DFT results

[hybrid DFT (HSE06)] ScOF (Pnma): calculated VBM–CBM gap = 6.95 eV
[DFT (r2SCAN)] RhRb2Cl2F4 (#139): effective mass of electrons in the (001) plane = 27 m_0
[hybrid DFT (HSE06)] Cs2TeO4 (#139), fixed Rb2TeO4 cell (remark: doubtful: two programs disagree under PBEsol): calculated minimum vertical band gap = 3.718 eV
[DFT (r2SCAN)] Rh6MnMg5 (#65): density of states at the Fermi energy = 0.46 per eV per atom